DFT results

ZnS2C2Se6F6 (#148) was studied in r2SCAN+D3(BJ), where its cell volume (hexagonal axes, Z = 3) equals 997.2 Å³ and its volume per atom equals 19.55 Å³. Within DFT-r2SCAN, sodium bismuth titanate (NaBiTi2O6) (#12) is found to have a cell volume of 305.3 Å³, a number of atoms in the cell of 20 and a volume per atom of 15.26 Å³.